DFT results

According to r²SCAN + SOC, Al2Cu2SeTe3 (space group C2) has a undoped conductivity over relaxation time (900 K) of 0.00098 ×10¹⁸ per Ω m s. According to r²SCAN + SOC, Cu2S2SeSn (space group Cmc2_1) (remark: The undoped crystal's own electrons and holes change the coefficient by 10 μV/K or more up to 10¹⁹ per cm³ at 300 K, up to 10²⁰ at 600 K and up to 10²⁰ at 900 K, and the second set's often at heavier doping and lower temperature too. Those values, of which some even have their sign reversed, hang on the gap, and on giving electrons and holes the same relaxation time. r2SCAN usually makes a gap too narrow. HSE06 gives these bands a gap of 0.60 eV) has a undoped conductivity over relaxation time (c, 300 K) of 0.92 ×10¹⁸ per Ω m s, a undoped conductivity over relaxation time (c, 600 K) of 2.5 ×10¹⁸ per Ω m s and a undoped conductivity over relaxation time (c, 900 K) of 4.7 ×10¹⁸ per Ω m s. According to HSE06 + SOC, HfAuGa (space group P-6m2) has a undoped conductivity over relaxation time (300 K) of 110 ×10¹⁸ per Ω m s, a undoped conductivity over relaxation time (600 K) of 110 ×10¹⁸ per Ω m s and a undoped conductivity over relaxation time (900 K) of 120 ×10¹⁸ per Ω m s. At the r²SCAN + SOC level, AsAuSi (space group C2) (remark: The undoped crystal's own electrons and holes change the coefficient by 10 μV/K or more up to 10¹⁸ per cm³ at 600 K and up to 10¹⁹ at 900 K, and the second set's often at heavier doping and lower temperature too. Those values hang on the gap, and on giving electrons and holes the same relaxation time. r2SCAN usually makes a gap too narrow. HSE06 gives these bands a gap of 0.78 eV) shows a undoped conductivity over relaxation time (third, 300 K) of 1.6e-05 ×10¹⁸ per Ω m s, a undoped conductivity over relaxation time (third, 600 K) of 0.020 ×10¹⁸ per Ω m s and a undoped conductivity over relaxation time (third, 900 K) of 0.30 ×10¹⁸ per Ω m s. According to HSE06 + SOC, AuP (space group Imma) has a undoped conductivity over relaxation time (900 K) of 0.012 ×10¹⁸ per Ω m s. According to HSE06 + SOC, rhombohedral bismuth triselenide (space group R-3m) has a undoped conductivity over relaxation time (300 K) of 0.065 ×10¹⁸ per Ω m s, a undoped conductivity over relaxation time (600 K) of 0.53 ×10¹⁸ per Ω m s and a undoped conductivity over relaxation time (900 K) of 1.6 ×10¹⁸ per Ω m s. According to r²SCAN + SOC, Ag2HgS2SnTe2 (space group Fmm2) (remark: The undoped crystal's own electrons and holes change the coefficient by 10 μV/K or more up to 10¹⁹ per cm³ at 300 K, up to 10²⁰ at 600 K and up to 10²⁰ at 900 K, and the second set's often at heavier doping and lower temperature too. Those values, of which some even have their sign reversed, hang on the overlap, and on giving electrons and holes the same relaxation time. r2SCAN can close a real gap. HSE06 gives these bands a gap of 0.29 eV) has a undoped conductivity over relaxation time (a, 300 K) of 1.6 ×10¹⁸ per Ω m s, a undoped conductivity over relaxation time (a, 600 K) of 4.3 ×10¹⁸ per Ω m s, a undoped conductivity over relaxation time (a, 900 K) of 8.8 ×10¹⁸ per Ω m s, a undoped conductivity over relaxation time (b, 300 K) of 0.85 ×10¹⁸ per Ω m s, a undoped conductivity over relaxation time (b, 600 K) of 2.3 ×10¹⁸ per Ω m s and a undoped conductivity over relaxation time (b, 900 K) of 4.4 ×10¹⁸ per Ω m s. According to r²SCAN + SOC, SnTe (space group Pnma) (remark: The undoped crystal's own electrons and holes change the coefficient by 10 μV/K or more up to 10¹⁸ per cm³ at 300 K, up to 10¹⁹ at 600 K and up to 10²⁰ at 900 K, and the second set's often at heavier doping and lower temperature too. Those values, of which some even have their sign reversed, hang on the gap, and on giving electrons and holes the same relaxation time. r2SCAN usually makes a gap too narrow. HSE06 gives these bands a gap of 0.37 eV) has a undoped conductivity over relaxation time (600 K) of 0.83 ×10¹⁸ per Ω m s and a undoped conductivity over relaxation time (900 K) of 2.9 ×10¹⁸ per Ω m s. According to r²SCAN + SOC, Se4Te2W3 (space group P-6m2) (remark: The undoped crystal's own electrons and holes change the coefficient by 10 μV/K or more up to 10¹⁸ per cm³ at 600 K and up to 10¹⁹ at 900 K, and the second set's often at heavier doping and lower temperature too. Those values, of which some even have their sign reversed, hang on the gap, and on giving electrons and holes the same relaxation time. r2SCAN usually makes a gap too narrow. HSE06 gives these bands a gap of 0.77 eV) has a undoped conductivity over relaxation time (300 K) of 7.3e-05 ×10¹⁸ per Ω m s, a undoped conductivity over relaxation time (600 K) of 0.032 ×10¹⁸ per Ω m s and a undoped conductivity over relaxation time (900 K) of 0.31 ×10¹⁸ per Ω m s. At the HSE06 + SOC level, Ba4ORbSb3 (space group I4/mcm) shows a undoped conductivity over relaxation time (a, 900 K) of 0.0026 ×10¹⁸ per Ω m s and a undoped conductivity over relaxation time (c, 900 K) of 0.00024 ×10¹⁸ per Ω m s. According to HSE06 + SOC, Ge4Ni4Zr3 (space group Immm) has a undoped conductivity over relaxation time (c, 300 K) of 28 ×10¹⁸ per Ω m s, a undoped conductivity over relaxation time (c, 600 K) of 33 ×10¹⁸ per Ω m s and a undoped conductivity over relaxation time (c, 900 K) of 39 ×10¹⁸ per Ω m s. At the r²SCAN + SOC level, barium monosilicide (space group Cmcm) (remark: The undoped crystal's own electrons and holes change the coefficient by 10 μV/K or more up to 10²⁰ per cm³ at 300 K, up to 10²⁰ at 600 K and up to 10²¹ at 900 K, and the second set's often at heavier doping and lower temperature too. Those values, of which some even have their sign reversed, hang on the overlap, and on giving electrons and holes the same relaxation time. r2SCAN can close a real gap. HSE06 gives these bands no gap) shows a undoped conductivity over relaxation time (300 K) of 60 ×10¹⁸ per Ω m s, a undoped conductivity over relaxation time (600 K) of 63 ×10¹⁸ per Ω m s and a undoped conductivity over relaxation time (900 K) of 68 ×10¹⁸ per Ω m s. At the r²SCAN + SOC level, N3YZn3 (space group P6_3/mmc) (remark: The undoped crystal's own electrons and holes change the coefficient by 10 μV/K or more up to 10¹⁸ per cm³ at 900 K, and the second set's often at heavier doping and lower temperature too. Those values hang on the gap, and on giving electrons and holes the same relaxation time. r2SCAN usually makes a gap too narrow. HSE06 gives these bands a gap of 1.84 eV) shows a undoped conductivity over relaxation time (600 K) of 0.00056 ×10¹⁸ per Ω m s and a undoped conductivity over relaxation time (900 K) of 0.020 ×10¹⁸ per Ω m s. At the HSE06 + SOC level, ordered Hg0.25Cd0.75Te (space group P-43m) shows a undoped conductivity over relaxation time (600 K) of 0.0011 ×10¹⁸ per Ω m s and a undoped conductivity over relaxation time (900 K) of 0.028 ×10¹⁸ per Ω m s. According to r²SCAN + SOC, B4MgOs3 (space group Cmcm) (remark: The undoped crystal's own electrons and holes change the coefficient by 10 μV/K or more up to 10²¹ per cm³ at 300 K, up to 10²¹ at 600 K and up to 10²¹ at 900 K, and the second set's often at heavier doping and lower temperature too. Those values, of which some even have their sign reversed, hang on the overlap, and on giving electrons and holes the same relaxation time. r2SCAN can close a real gap. HSE06 gives these bands no gap) has a undoped conductivity over relaxation time (c, 300 K) of 380 ×10¹⁸ per Ω m s, a undoped conductivity over relaxation time (c, 600 K) of 360 ×10¹⁸ per Ω m s and a undoped conductivity over relaxation time (c, 900 K) of 340 ×10¹⁸ per Ω m s. According to r²SCAN + SOC, Ba3ScTe5 (space group P6_3/mcm) (remark: The undoped crystal's own electrons and holes change the coefficient by 10 μV/K or more up to 10²⁰ per cm³ at 300 K, up to 10²¹ at 600 K and up to 10²¹ at 900 K, and the second set's often at heavier doping and lower temperature too. Those values, of which some even have their sign reversed, hang on the overlap, and on giving electrons and holes the same relaxation time. r2SCAN can close a real gap. HSE06 gives these bands no gap) has a undoped conductivity over relaxation time (a, 300 K) of 0.55 ×10¹⁸ per Ω m s, a undoped conductivity over relaxation time (a, 600 K) of 0.38 ×10¹⁸ per Ω m s, a undoped conductivity over relaxation time (a, 900 K) of 0.32 ×10¹⁸ per Ω m s, a undoped conductivity over relaxation time (c, 300 K) of 410 ×10¹⁸ per Ω m s, a undoped conductivity over relaxation time (c, 600 K) of 420 ×10¹⁸ per Ω m s and a undoped conductivity over relaxation time (c, 900 K) of 410 ×10¹⁸ per Ω m s. At the r²SCAN + SOC level, CdI2-type platinum(IV) oxide shows a undoped conductivity over relaxation time (a, 900 K) of 0.0010 ×10¹⁸ per Ω m s and a undoped conductivity over relaxation time (c, 900 K) of 0.00052 ×10¹⁸ per Ω m s. At the HSE06 + SOC level, NiPt2Se6 (space group C2/m) shows a undoped conductivity over relaxation time (300 K) of 0.39 ×10¹⁸ per Ω m s, a undoped conductivity over relaxation time (600 K) of 3.4 ×10¹⁸ per Ω m s and a undoped conductivity over relaxation time (900 K) of 8.3 ×10¹⁸ per Ω m s. According to HSE06 + SOC, BiS6Sb3 (space group P2_1/m) has a undoped conductivity over relaxation time (best conducting, 600 K) of 7.7e-05 ×10¹⁸ per Ω m s, a undoped conductivity over relaxation time (best conducting, 900 K) of 0.0068 ×10¹⁸ per Ω m s, a undoped conductivity over relaxation time (second, 600 K) of 3.9e-05 ×10¹⁸ per Ω m s, a undoped conductivity over relaxation time (second, 900 K) of 0.0028 ×10¹⁸ per Ω m s, a undoped conductivity over relaxation time (third, 600 K) of 1.4e-05 ×10¹⁸ per Ω m s and a undoped conductivity over relaxation time (third, 900 K) of 0.0012 ×10¹⁸ per Ω m s. At the r²SCAN + SOC level, B2Nb3 (space group P4/mbm) (remark: The undoped crystal's own electrons and holes change the coefficient by 10 μV/K or more up to 10²¹ per cm³ at 300 K, up to 10²¹ at 600 K and up to 10²¹ at 900 K, and the second set's often at heavier doping and lower temperature too. Those values hang on the overlap, and on giving electrons and holes the same relaxation time. r2SCAN can close a real gap) shows a undoped conductivity over relaxation time (300 K) of 420 ×10¹⁸ per Ω m s, a undoped conductivity over relaxation time (600 K) of 420 ×10¹⁸ per Ω m s and a undoped conductivity over relaxation time (900 K) of 420 ×10¹⁸ per Ω m s. According to r²SCAN + SOC, CuLaO8W2 (space group P-1) (remark: The undoped crystal's own electrons and holes change the coefficient by 10 μV/K or more up to 10¹⁸ per cm³ at 900 K, and the second set's often at heavier doping and lower temperature too. Those values hang on the gap, and on giving electrons and holes the same relaxation time. r2SCAN usually makes a gap too narrow. HSE06 gives these bands a gap of 2.63 eV) has a undoped conductivity over relaxation time (900 K) of 0.00069 ×10¹⁸ per Ω m s. According to r²SCAN + SOC, AgMgTe3Y (space group P2_1/m) (remark: The undoped crystal's own electrons and holes change the coefficient by 10 μV/K or more up to 10¹⁸ per cm³ at 600 K and up to 10¹⁹ at 900 K, and the second set's often at heavier doping and lower temperature too. Those values, of which some even have their sign reversed, hang on the gap, and on giving electrons and holes the same relaxation time. r2SCAN usually makes a gap too narrow. HSE06 gives these bands a gap of 0.89 eV) has a undoped conductivity over relaxation time (best conducting, 300 K) of 1.7e-05 ×10¹⁸ per Ω m s, a undoped conductivity over relaxation time (best conducting, 600 K) of 0.018 ×10¹⁸ per Ω m s, a undoped conductivity over relaxation time (best conducting, 900 K) of 0.25 ×10¹⁸ per Ω m s, a undoped conductivity over relaxation time (second, 300 K) of 1.7e-05 ×10¹⁸ per Ω m s, a undoped conductivity over relaxation time (second, 600 K) of 0.014 ×10¹⁸ per Ω m s and a undoped conductivity over relaxation time (second, 900 K) of 0.17 ×10¹⁸ per Ω m s. According to HSE06 + SOC, AsCdPSi (space group I2_12_12_1) has a undoped conductivity over relaxation time (a, 900 K) of 6.1e-05 ×10¹⁸ per Ω m s, a undoped conductivity over relaxation time (b, 900 K) of 6.2e-05 ×10¹⁸ per Ω m s and a undoped conductivity over relaxation time (c, 900 K) of 5.4e-05 ×10¹⁸ per Ω m s. According to r²SCAN + SOC, Ba3N2Sb2Sr3 (space group P6_3/mmc) (remark: The undoped crystal's own electrons and holes change the coefficient by 10 μV/K or more up to 10¹⁸ per cm³ at 900 K, and the second set's often at heavier doping and lower temperature too. Those values hang on the gap, and on giving electrons and holes the same relaxation time. r2SCAN usually makes a gap too narrow. HSE06 gives these bands a gap of 1.25 eV) has a undoped conductivity over relaxation time (600 K) of 0.00041 ×10¹⁸ per Ω m s and a undoped conductivity over relaxation time (900 K) of 0.016 ×10¹⁸ per Ω m s.